Computed values

Calculations on P213 CoSi(100)/P42/mmc PtS(101) with r²SCAN+rVV10 yield a shortest distance across of 2.09 Å and an interface dipole of -0.63 eV. Calculations on P63/mmc Mg(0001)/P63mc AlN(0001)B, lattice match 2 with r²SCAN+rVV10 yield a shortest distance across of 2.40 Å. With r²SCAN+rVV10, we obtain for Pm-3m CsPbCl3(100)/I-4 Cu2ZnSnS4(100) a shortest distance across of 2.22 Å. With r²SCAN+rVV10, we obtain for R-3m LiCoO2(0001)/Cmc21 Si2N2O(100) a shortest distance across of 1.87 Å. Calculations on C2/c ZnSiO3(100) on P21/m ZrS3(001) with r²SCAN+rVV10 yield a shortest distance across of 2.48 Å. Calculations on P63/mmc Hf(0001)/P-4m2 HgCdTe2(001) [zincblende (100)] with r²SCAN+rVV10 yield a shortest distance across of 2.76 Å and an interface dipole of 0.42 eV. With r²SCAN+rVV10, we obtain for I41/amd YSi2(001) on P63/mmc MoS2(0001) a shortest distance across of 2.86 Å and an interface dipole of -0.11 eV. With r²SCAN+rVV10, we obtain for Pnma Ni2Si(101)/P63/mmc Mg3BN3(10-12) a shortest distance across of 1.77 Å. With r²SCAN+rVV10, we obtain for Fm-3m TaN(100)/P-4m2 InGaAs2(100) [zincblende (110)] a shortest distance across of 2.69 Å and an interface dipole of -1.68 eV. Calculations on Cmc21 Si2N2O(100)/R3m InGaZnO4(11-20), lattice match 2 with r²SCAN+rVV10 yield a shortest distance across of 1.61 Å. Calculations on Pnma Ni2Ge(001) on P3121 GaPO4(10-10) with r²SCAN+rVV10 yield a shortest distance across of 1.90 Å and an interface dipole of 0.241 eV. With r²SCAN+rVV10, we obtain for P41212 SiO2(100) on F-43m GaP(110) a shortest distance across of 1.66 Å. With r²SCAN+rVV10, we obtain for F-43m AlP(100)/P-4m2 InGaAs2(001) [zincblende (100)] a shortest distance across of 2.31 Å. With r²SCAN+rVV10, we obtain for Cmcm YSi(010) on P-3m1 SnS2(0001) a shortest distance across of 2.57 Å and an interface dipole of -2.77 eV. With r²SCAN+rVV10, we obtain for P-6m2 WC(10-10) on P-6m2 NbN(10-10) a shortest distance across of 2.26 Å and a contact potential of -0.220 eV. With r²SCAN+rVV10, we obtain for Pm-3m NbIr3(100)/Cm B4C(010) a shortest distance across of 2.08 Å. With r²SCAN+rVV10, we obtain for P-3m1 Ta2C(10-10)/P21/c Ba2TiO4(010) a shortest distance across of 1.99 Å and an interface dipole of 3.11 eV. Calculations on Fd-3m ZnGa2O4(100)/F-43m GaAs(100), lattice match 2 with r²SCAN+rVV10 yield a shortest distance across of 1.89 Å. Calculations on P63/mmc C(0001)/Pmc21 ScAlN2(010) [wurtzite (10-10)] with r²SCAN+rVV10 yield a shortest distance across of 2.87 Å and an interface dipole of 0.79 eV. With r²SCAN+rVV10, we obtain for Pa-3 PdAs2(110) on Cmce CoGe2(110) a shortest distance across of 2.23 Å. Calculations on P4/mmm MnPt(101) on P42/m La2Pd2O5(110) with r²SCAN+rVV10 yield a shortest distance across of 1.95 Å and an interface dipole of 4.18 eV. With r²SCAN+rVV10, we obtain for Pnma Ni2Ge(101)/R3m InGaZnO4(11-20) a shortest distance across of 1.92 Å and an interface dipole of 0.53 eV. Calculations on P6/mmm NbB2(10-11)/Fm-3m RbH(100) with r²SCAN+rVV10 yield a shortest distance across of 1.94 Å and an interface dipole of 3.84 eV. With r²SCAN+rVV10, we obtain for Fm-3m LaTe(100)/Fm-3m PbF2(110) a shortest distance across of 2.17 Å and an interface dipole of -0.383 eV.